First-principles data

crystal; space group; functional; magnetic moment [μB per atom]
ScMnRuAl intermetallic; F-43m; DFT (r2SCAN); 0.00